DFT results

* FeZn13 (space group C2/m): MACE-MPA-0 (machine-learned potential) unit cell volume 406.4 Å³, number of atoms in the cell 28
* KTlTeCl$_{6}$ (space group No. 131): DFT-LDA conventional cell volume (Z = 2) 465.6 Å³
* GeSi$_{3}$ (space group No. 12): Tersoff (force field) cell volume V 330.2 Å³, number of formula units Z 4
* Cd$_{7}$SSe$_{2}$Te$_{4}$ (space group No. 8): GGA-PBE unit cell volume 916.6 Å³, number of formula units Z 2, volume per atom 32.73 Å³
* ScBeAsSe (space group No. 156): r²SCAN unit cell volume (Z = 1) 76.64 Å³
* Hf2Nb3MoN6 (space group Amm2): GGA-PBEsol cell volume (Z = 2) 255.2 Å³
* NaMgSb (space group No. 129): r²SCAN+D4 volume of the conventional unit cell 162.0 Å³, number of atoms in the cell 6
* WS$_{8}$Cl$_{6}$ (space group No. 2): r²SCAN+rVV10 unit cell volume (Z = 2) 753.6 Å³
* CaCdSe2 (space group I41/amd): r²SCAN+rVV10 unit cell volume 388.5 Å³, number of atoms in the cell 16, volume per atom 24.28 Å³
* AlN: GGA-PBEsol unit cell volume (4 atoms) 42.17 Å³
* ordered InSb$_{0.5}$As$_{0.5}$ (space group No. 122): PET-MAD-S 1.6 (machine-learned potential) unit cell volume (16 atoms) 400.5 Å³
* Cs$_{2}$PdO$_{2}$ (space group No. 71): GGA-PBEsol conventional cell volume 196.1 Å³, number of formula units Z 2
* ZrCl$_{4}$ (space group No. 121): r²SCAN+D3(BJ) cell volume 313.8 Å³, number of formula units Z 2, volume per atom 31.38 Å³
* Cu$_{6}$PbSn (space group No. 25): r²SCAN conventional cell volume 117.3 Å³, number of formula units Z 1, volume per atom 14.66 Å³
* Cs$_{2}$KNiF$_{6}$ (space group No. 225): r²SCAN unit cell volume 707.4 Å³, number of formula units Z 4
* SrAg$_{2}$Zn$_{9}$ (space group No. 166): r²SCAN volume of the conventional unit cell (hexagonal axes) 589.3 Å³, number of formula units Z 3, volume per atom 16.37 Å³
* BaMg$_{6}$ (space group No. 62): r²SCAN unit cell volume (28 atoms) 778.7 Å³
* zinc-blende AlAs (space group F-43m): PBE+D3 unit cell volume (8 atoms) 185.0 Å³
* LiBiS$_{2}$ (space group No. 43): r²SCAN unit cell volume (Z = 8) 693.4 Å³, volume per atom 21.67 Å³
* BaYAuS$_{3}$ (space group No. 63): r²SCAN unit cell volume 582.2 Å³, number of atoms in the cell 24, volume per atom 24.26 Å³
* PtNi$_{7}$ (space group No. 65): PET-OMat-S (machine-learned potential) volume of the conventional unit cell 183.4 Å³, number of formula units Z 2, volume per atom 11.46 Å³
* TiNbO4 (space group Pmma): MACE-MPA-0 (machine-learned potential) cell volume (Z = 2) 222.2 Å³
* SnPbSi$_{4}$Ge$_{6}$ (space group No. 6): PET-OMat-S (machine-learned potential) unit-cell volume (12 atoms) 297.7 Å³
* LaNiBN (space group P4/nmm): r²SCAN cell volume V 103.8 Å³, number of atoms in the cell 8
* KYFeCl6 (space group P312): r²SCAN unit cell volume 261.4 Å³, number of formula units Z 1
* Ti$_{3}$Fe$_{4}$Co$_{8}$ (space group No. 221): r²SCAN volume of the conventional unit cell 189.0 Å³, number of formula units Z 1, volume per atom 12.60 Å³
* AgCu$_{3}$O$_{2}$ (space group No. 166): MACE-MPA-0 (machine-learned potential) unit-cell volume (hexagonal axes) 261.7 Å³, number of atoms in the cell 18, volume per atom 14.54 Å³
* Sr3Zn6Al3Si2Ge (space group C2): GGA-PBEsol volume of the unit cell (Z = 2) 578.5 Å³
* NbBr$_{5}$ (space group No. 2): PBE+D3 unit-cell volume (12 atoms) 370.4 Å³
* CaPtAl (space group No. 57): r²SCAN volume of the conventional unit cell 249.4 Å³, number of atoms in the cell 12
* V$_{3}$CrRu$_{4}$ (space group No. 229): r²SCAN (remark: doubtful) volume of the unit cell 214.6 Å³, number of atoms in the cell 16
* W$_{2}$MnRu (space group No. 225): HSE volume of the unit cell (Z = 4) 235.4 Å³